First-principles data

Compound & Space group & System & Method & Result \\
\hline
Fm-3m Rh(100) on P63mc MoN(10-10) & - & - & r²SCAN+rVV10 & shortest nearest-neighbor distance across the interface 1.97 angstrom \\
AlPS$_4$ & P222 & n-type carriers & r²SCAN + SOC & Seebeck coefficient (1e+18 cm⁻³ doping, 300 K) -664 μV/K; Seebeck coefficient (1e+19 cm⁻³ doping, 300 K) -466 μV/K; Seebeck coefficient (1e+20 cm⁻³ doping, 300 K) -272 μV/K; Seebeck coefficient (1e+21 cm⁻³ doping, 300 K) -96 μV/K \\